{"compound": "BaTe₃O₇", "space_group": "P2₁/c, no. 14", "method": "DFT (r2SCAN)", "magnetic moment [μB per atom]": 0.00}
{"compound": "Co₄Ti₃Al", "space_group": "Im-3m, no. 229", "system": "at the lattice parameters of Co₄Ti₃Fe", "method": "optB88-vdW", "magnetic moment [μB per atom]": 0.24}